First-principles data

We ran PBEsol on magnesium zinc oxide (MgZnO2) (space group #123) and found that its cell volume is 38.18 Å³ and its number of formula units Z is 1.
When K3Na(NO3)4 (space group #148) is calculated with r2SCANh, the cell volume (hexagonal axes) is 903.6 Å³ and the number of formula units Z is 3.
When La3Ni4In7 intermetallic (space group #12) is calculated with r2SCAN, the cell volume (Z = 2) is 607.0 Å³.
When Sr3(BO3)2 (space group Pnnm) is calculated with r2SCAN, the cell volume is 319.7 Å³ and the number of atoms in the cell is 22.
We ran PET-OMAD-S (machine-learned potential) on aluminum tantalum germanide (AlTaGe) (space group #129) and found that its cell volume is 103.5 Å³, its number of formula units Z is 2 and its volume per atom is 17.26 Å³.
When TmMg (space group Pm-3m) is calculated with PBE, the cell volume is 57.69 Å³, the number of atoms in the cell is 2 and the volume per atom is 28.85 Å³.
We ran optPBE-vdW on IrMn2Al3 intermetallic (space group #123) and found that its cell volume is 79.00 Å³, its number of formula units Z is 1 and its volume per atom is 13.17 Å³.
When bismuth thiobromide (space group #11) is calculated with MACE-MPA-0+D3(BJ) (machine-learned potential), the cell volume is 182.2 Å³ and the number of formula units Z is 2.